r²SCAN+rVV10 predicts that K2Ga2Se3 (C2/m) has a first-neighbor distance r(Ga–Ga) of 2.43 Å, a distance between the nearest gallium and selenium atoms of 2.48 Å and a distance between the nearest potassium and selenium atoms of 3.18 Å. r²SCAN predicts that Y5NS4 (I4/mmm) has a λ at the reflectance dip of 410 nm and a reflectance at the local minimum of the reflection spectrum of 7 %. r²SCAN gives Y6PtO12 (R-3) a μ_0M of 0.091 T and a spin polarization at E_F of -100 %. r²SCAN gives CaAg2Si2 (P4/nmm) a V_zz at the Ca nucleus of 1.21 ×10²¹ V/m², an asymmetry parameter of the electric field gradient at Ca of 0.00, a magnitude of the Ca quadrupole coupling constant of 1.19 MHz and a highest ν_NQR(Ca) of 0.256 MHz. r²SCAN+rVV10 predicts that RbNp2S4 (P2/m) has a total spin magnetization with SOC of 6.74 μB per formula unit. r²SCAN+rVV10 with HSE06 band edges gives the RbO(011) (Immm)/K2SO4(100) (Pnma) interface a valence band step from K2SO4 to RbO of 3.82 eV and a conduction band step from K2SO4 to RbO of -0.27 eV. r²SCAN with spin–orbit coupling gives Y2TaMnSi2 (P-4m2) an orbital moment per Ta atom (M ∥ c) of -0.036 μ_B. r²SCAN predicts that Ti3ZnCu2Ga6 (C2/m) has a volumetric mass density of 7.231 g/cm³, an average distance from each atom to its closest neighbor of 2.696 Å, a unit-cell edge length a of 9.380 Å, a length of lattice vector b of 5.526 Å, a c of 6.689 Å and a lattice parameter β (conventional cell) of 91.80 °. r²SCAN+rVV10 gives C6H6BrFeNO3S2 (P2_1/c) a V_zz at the N nucleus of -7.60 ×10²¹ V/m², an asymmetry parameter of the electric field gradient at N of 0.03, a magnitude of the N quadrupole coupling constant of 3.75 MHz, a highest ν_NQR(N) of 2.85 MHz, a V_zz at the Fe nucleus of 2.79 ×10²¹ V/m² and an asymmetry parameter of the electric field gradient at Fe of 0.29. r²SCAN+U shifted to the HSE06 gap gives MgMnVF6 (P42nm) a direct-transition absorption onset at α = 1 × 10⁴ cm⁻¹ of 4.60 eV, a calculated absorption edge offset above E_g of 1.20 eV, a direct-transition absorption onset at α = 10 × 10⁴ cm⁻¹ of 4.83 eV, a linear absorption coefficient (direct transitions, 589 nm) of 0.00 per μm and a maximum theoretical PV efficiency for a 0.5-micrometer-thick absorber (direct absorption only) of 0.0 %. PBEsol+D3(BJ) gives CaZnGa4O8 (F-43m) (remark: doubtful) a hole eff. mass (directional harmonic avg.) of 4.101 m_e. LDA gives tsumoite (bismuth monotelluride) a calculated E_gap of 0.00 eV.